AsCuO4Tl2 in No. 4 by r2SCAN+U+rVV10 → bulk modulus B 41 GPa
Br6NaPbTl in No. 149 by SevenNet-l3i5+D3(BJ) (machine-learned potential) → bulk modulus B 21 GPa